DFT results

* cubic Mn3GaN (space group Pm-3m, no. 221): DFT (PBE) cell volume (Z = 1) 53.82 Å³
* orthorhombic BaGa2Se4 (space group Cccm, no. 66): vdW-DF2 unit cell volume (Z = 4) 903.0 Å³
* tetragonal SnF4 (space group I4/mmm, no. 139): RPBE (remark: it relaxed far from the starting structure) unit cell volume 192.7 Å³, number of formula units Z 2
* monoclinic Pd5Au7 (space group C2/m, no. 12): DFT (PBEsol) volume of the conventional unit cell (24 atoms) 382.9 Å³, volume per atom 15.96 Å³
* chalcopyrite GaAlAs2 (space group I-42d): r2SCAN meta-GGA cell volume 365.1 Å³, number of atoms in the cell 16, volume per atom 22.82 Å³
* tetragonal Cs2H2S (space group I4/mmm, no. 139): HSE06 hybrid DFT volume of the unit cell (Z = 2) 275.9 Å³
* Gd5Si3 (space group P63/mcm): PBE0 volume of the conventional unit cell 410.1 Å³, number of formula units Z 2
* MgCd2S3 (space group Pmn21): r2SCAN meta-GGA cell volume V (12 atoms) 293.4 Å³
* trigonal Na2YScS4 (space group P-3m1, no. 164): DFT (PBEsol) unit cell volume 169.0 Å³, number of formula units Z 1, volume per atom 21.12 Å³
* monoclinic La5Mo2O12 (space group C2, no. 5): r2SCAN+U unit cell volume (Z = 2) 590.1 Å³
* delta2-MoN: DFT-LDA unit cell volume 38.82 Å³, number of atoms in the cell 4
* orthorhombic TaNb2V2Mo (space group Cmmm, no. 65): DFT (PBEsol) unit-cell volume 188.4 Å³, number of formula units Z 2
* Sc2Zr2Ni4Si7 (space group I4/mmm): DFT (PBE) cell volume V 861.0 Å³, number of formula units Z 4, volume per atom 14.35 Å³
* tetragonal PbGe7 (space group I-42m, no. 121): MACE-MPA-0 (machine-learned potential) unit-cell volume 404.0 Å³, number of formula units Z 2, volume per atom 25.25 Å³
* TaB4 (space group P63/mmc): DFT (PBEsol) volume of the unit cell (Z = 2) 86.29 Å³
* monoclinic BaAg(SO4)2 (space group C2/m, no. 12): r2SCAN meta-GGA conventional cell volume (Z = 2) 361.9 Å³